At the DFT-r2SCAN level, the (310) surface of Ta4NiGa (P4/nbm) (no spin) shows a surface formation energy of 2.86 J/m².